Cu2ZnSiTeS3 (space group Cm); r2SCAN shifted to the HSE06 gap; calculated absorption onset energy minus bandgap 0.30 eV; optical absorption edge at 10 μm⁻¹ (direct transitions only) 3.15 eV; absorption coefficient at 589 nm from direct transitions 0.73 per μm; limiting efficiency of a 0.5-micrometre-thick solar cell based on the direct absorption spectrum 17.4 %
K₃LiHg₂F₉ (space group P3̄m1, trigonal); r2SCAN; N(E_F) 0.15 per eV per atom
Lu2O3 (space group Ia-3), neutral O vacancy, O-rich; r2SCAN; E_form 7.0 eV
C15H13N3O2 (space group P-1); r2SCAN+rVV10 shifted to the HSE06 gap; zero-frequency electronic refractive index 1.80; optical dielectric constant 3.24; index of refraction n for 589 nm light 1.85; long-wavelength birefringence 0.339; optical birefringence at 589 nm 0.386; reciprocal dispersive power 20